First-principles data

Crystal & Symmetry & Theory & Degree of spin polarization of the current [%] \\
\hline
K3Ce3MgS8 & R-3m & r²SCAN+rVV10 & 100 \\
K4Ag3F10 & I4/mmm & DFT-r2SCAN & -16 \\